DFT results

Within GLLB-SC, TiSiC₂ [No. 186] (in the unit cell of HfSiC₂) (remark: doubtful) is found to have a hole mass (harmonic mean over directions) of 0.723 m_e. Within LDA, LiYS2 [P-3m1] is found to have a hole mass (harmonic mean over directions) of 0.534 m_e. CsAuClF₂ [No. 12] was studied in MGGAC (remark: doubtful), where its hole mass (harmonic mean over directions) equals 4.768 m_e. iridium tin selenide (IrSnSe) [No. 14] was studied in HSE06, where its hole mass (harmonic mean over directions) equals 0.309 m_e. Within r2SCAN+D3(BJ), Cu₂TeI₂Br₄ [No. 2] (remark: doubtful) is found to have a hole mass (harmonic mean over directions) of 1.136 m_e. BeMg₃SeTe₂S [No. 8] was studied in PBEsol+D3(BJ) (remark: doubtful), where its hole mass (harmonic mean over directions) equals 0.562 m_e. Within LDA, Mg₂SbAsO₆ [No. 63] is found to have a hole mass (harmonic mean over directions) of 2.565 m_e. GaAl3AsSb3 [R3m] was studied in AM05 (remark: doubtful: the gap is so narrow that the bands may be inverted), where its hole mass (harmonic mean over directions) equals 0.108 m_e. Within r2SCAN+rVV10+SOC, C₁₀H₈N₂ [No. 14] (remark: doubtful) is found to have a hole mass (harmonic mean over directions) of 3.778 m_e. magnesium lead phosphide (MgPbP₂) [No. 122] (uniaxial strain ∥ [001]: +2.4%) was studied in r2SCAN, where its hole mass (harmonic mean over directions) equals 0.204 m_e, its median energy of the optical transitions equals 3.057 eV, its energy relative to the unstrained cell equals 2.130 meV/atom and its uniaxial stress, positive in tension equals 1.123 GPa. C7H9NO2S [P1] (at 2 GPa) was studied in rev-vdW-DF2 (remark: doubtful), where its hole mass (harmonic mean over directions) equals 2.553 m_e. Al₃BN₄ [No. 44] was studied in r2SCAN (remark: doubtful), where its hole mass (harmonic mean over directions) equals 1.003 m_e. Sr₂P₂O₇ [No. 12] was studied in r2SCAN+D3(BJ)-ATM (remark: doubtful), where its hole mass (harmonic mean over directions) equals 2.726 m_e. ordered Ba₀.₅Sr₀.₅GaCl₅ [No. 44] was studied in PBEsol, where its hole mass (harmonic mean over directions) equals 1.446 m_e. Within r2SCAN+D3(BJ), lithium silver chloride (Li₄AgCl₅) [No. 160] is found to have a hole mass (harmonic mean over directions) of 2.627 m_e. Within vdW-DF3-opt2, barium calcium hydride (Ba₂CaH₆) [No. 225] is found to have a hole mass (harmonic mean over directions) of 2.189 m_e, a shear modulus (Hill average) of 18.77 GPa, a Young's modulus (Hill average) of 45.69 GPa, an elastic constant C11 of 61.44 GPa and an elastic constant C12 of 9.63 GPa.